Calculated properties

crystal  symmetry  method  ΔE (vs. R3m phase) [meV atom⁻¹]
Mg2SeTe  R-3m  r2SCAN+D3(BJ)  7.34